Calculated properties

We ran r²SCAN+rVV10 on NiAl(110) bonded to rock salt-type VN(110) and found that its work of separation is 3.13 J/m², its work of adhesion (at most twice the metal's surface energy) is 3.13 J/m², its contact angle is 55.5 degrees and its spacing is 1.94 Å.
We ran r2SCAN meta-GGA on MgCd₂Te₃ (Cc) and found that its volume is 35 Å³/atom.
We ran r2SCAN meta-GGA on Nb₅Mo₄Ni (P4/mmm) and found that its states at the Fermi level is 0.74 per eV per atom.
We ran r2SCAN meta-GGA on Sc₂Pt₉In (P4/mmm) and found that its interband ε2 (3 eV) is 17 and its interband ε2 (5 eV) is 8.2.
We ran r2SCAN meta-GGA on CoCu₃ (Cmcm) (magnetic configuration: parallel) (remark: doubtful) and found that its volume is 11 Å³/atom.
We ran r2SCAN meta-GGA on MgMnGa₂ (P4/mmm) and found that its net moment is 0.0 μB/atom.
When Tm2O3 (Ia-3) (at 600 K) is calculated with r2SCAN meta-GGA, the lattice thermal conductivity is 6.9 W/(m K), the isotopically pure lattice thermal conductivity is 6.9 W/(m K), the lattice thermal conductivity in 100 nm grains is 4.3 W/(m K), the lattice thermal diffusivity is 2.5 mm²/s, the isochoric heat capacity is 2.79 MJ/(m³ K) and the heat capacity weighted anharmonic linewidth percent of frequency is 2.8.
We ran r2SCAN meta-GGA on YIrZn2 (Pnma) and found that its resistivity times mean free path along worst axis is 36.2 ×10⁻¹⁶ Ω m².
We ran rev-vdW-DF2 on Ca₃PbMo₂O₁₀ (Pmm2) and found that its energy of formation is -2.4 eV/atom.
We ran r2SCAN meta-GGA on HfFe₄Si₂ (Pnnm) and found that its log moment slope with log volume is 1.28 and its hydrostatic bulk modulus is 164 GPa.
We ran optB88-vdW on the neutral point defect Al_Au (8-fold site) in Ca₂Au₃Zn₄Al (P4̄m2) (30-atom supercell, elemental reference states) (remark: doubtful: it includes the strain energy of another functional's geometry) and found that its defect formation energy is 0.5 eV.
When Ca₃CuIrO₆ (C2/c) (T = 600 K) is calculated with r2SCAN meta-GGA, the frequency below which heat is carried in 100 nm grains (50%) is 69 cm-1 and the frequency below which heat is carried in 100 nm grains (90%) is 316 cm-1.